First-principles data

We ran DFT-r2SCAN on MnInCr4S8 (F-43m) and found that its vibrational contribution to the entropy at 50 K is 24 J/(mol K), its vibrational contribution to the entropy at 100 K is 94 J/(mol K), its vibrational contribution to the entropy at 200 K is 248 J/(mol K), its vibrational contribution to the entropy at 298 K is 365 J/(mol K), its vibrational contribution to the entropy at 600 K is 595 J/(mol K) and its vibrational contribution to the entropy at 1000 K is 770 J/(mol K).